Computed values

[PET-MAD-S 1.6 (machine-learned potential)] VW3Rh8 in C2/m: unit cell volume = 341.7 Å³, number of atoms in the cell = 24
[r2SCAN] Mg4Cd3Se5Te2 in R3m: unit cell volume (hexagonal axes) = 971.8 Å³, number of formula units Z = 3
[r2SCAN] LaFeIn5 in P4/mmm: unit cell volume = 170.9 Å³, number of atoms in the cell = 7
[r2SCAN] TaNb3Mo4 in Pmmm: unit cell volume (8 atoms) = 133.3 Å³
[r2SCAN] Pd3Pt2Ag in P4/mmm: unit cell volume = 92.28 Å³, number of atoms in the cell = 6
[r2SCAN] Zr2Ta2NbCo in C2/m: unit cell volume = 223.5 Å³, number of formula units Z = 2
[r2SCAN] SrHfNbVO8 in Cm: unit cell volume = 383.8 Å³, number of formula units Z = 2
[r2SCAN] BaSr2Ti3O9 in P-3m1: unit cell volume (Z = 1) = 183.8 Å³
[r²SCAN+D3(BJ)] GaAlTe3 in Cmc21: unit cell volume (20 atoms) = 585.2 Å³
[PET-OMat-S (machine-learned potential)] orthorhombic NiSi in Pnma: unit cell volume = 96.92 Å³, number of atoms in the cell = 8, volume per atom = 12.12 Å³
[r2SCAN] Mg3Ni2In7 in Cmmm: unit cell volume = 512.9 Å³, number of formula units Z = 2
[r²SCAN+rVV10] Hg(IO3)2 in Pca21: unit cell volume (Z = 8) = 1091 Å³